Computed values

PBE predicts that SiSn [P-3m1] has a unit cell volume of 110.2 Å³, a number of formula units Z of 2 and a volume per atom of 27.55 Å³.

HSE06 predicts that NbO$_{10}$V$_{3}$ [P1] has a unit cell volume of 186.3 Å³ and a number of atoms in the cell of 14.